First-principles data

When a free-standing 2D crystal of HfTe (space group P4/nmm) (1 monolayer) is calculated with rVV10, the energy of cleavage is 0.58 J m⁻².
When a sheet of Pt2STe3 (space group C2/m) (1 layer) is calculated with r²SCAN+D3(BJ), the energy of cleavage is 0.35 J m⁻².
When a free-standing 2D crystal of TlCaSCl (space group R3m) (3-layer stack) is calculated with optB88-vdW, the energy of cleavage is 0.76 J m⁻².
When a free-standing 2D crystal of C (space group P6/mmm) (4-layer stack) is calculated with r²SCAN+rVV10, the energy of cleavage is 0.33 J m⁻².
When a free-standing 2D crystal of PbCa₂I₆ (space group P3̄1m) (1 monolayer) is calculated with DFT (LDA), the energy of cleavage is 0.18 J m⁻².
We ran HSE06+D3 on a free-standing 2D crystal of Ga₃TeSeS (space group Cm) (1 monolayer) and found that its energy of cleavage is 0.18 J m⁻².
We ran rVV10 on a free-standing 2D crystal of CoC₄N₂H₄Cl₂ (space group Cmmm) (1 monolayer) (remark: doubtful) and found that its energy of cleavage is 0.32 J m⁻².
When a free-standing 2D crystal of SiTe (space group R3̄m) (3-layer stack) is calculated with r²SCAN+rVV10, the energy of cleavage is 0.32 J m⁻².
When a free-standing 2D crystal of Te₂Se (space group R3m) (2-layer stack) is calculated with DFT (LDA), the energy of cleavage is 0.33 J m⁻².
We ran rVV10 on a sheet of MoVS3Se (space group Pm) (1 layer) and found that its energy of cleavage is 0.48 J m⁻².
When a sheet of α-MgCl2 (space group R-3m) (4 layers) is calculated with r²SCAN+D3(BJ), the energy of cleavage is 0.21 J m⁻².
When a free-standing 2D crystal of WSTe (space group R3m) (1 monolayer) is calculated with rVV10, the energy of cleavage is 0.46 J m⁻².
We ran HSE06+D3 on a sheet of ZrSe2 (space group R-3m) (4 layers) and found that its energy of cleavage is 0.24 J m⁻².
When a sheet of GeI2 (space group P-3m1) (2 layers) is calculated with r²SCAN+rVV10, the energy of cleavage is 0.21 J m⁻².
We ran r²SCAN+rVV10 on a free-standing 2D crystal of MoCu₂Se₄ (space group I4̄2m) (3-layer stack) and found that its energy of cleavage is 0.36 J m⁻².
We ran r²SCAN+D3(BJ) on a free-standing 2D crystal of AgBrCl (space group P2₁/m) (1 monolayer) and found that its energy of cleavage is 0.29 J m⁻².